MACE-MPA-0 (machine-learned potential) predicts that orthorhombic YLu3Ag2O4 [Amm2, no. 38] has a volume of 18 Å³/atom.